DFT results

r²SCAN predicts that the 193Ir Mössbauer effect in Ga3IrY3Ge2 in P-62m has an Ir Mössbauer shift δ (w.r.t. Ir metal) of 0.35 mm/s.
r²SCAN predicts that Au4Hf3 in I4/mmm has an elongation of the crystal's equilibrium form of 1.04, a particle flatness (Wulff model) of 1, an area fraction of the dominant facet family in the Wulff shape of 39 %, a ⟨γ⟩_Wulff of 1.688 J/m^2, an energy of formation of a 5 nm nanocrystal of -0.347 eV/atom and an equilibrium crystal shape (ECS) sphericity Ψ of 0.93.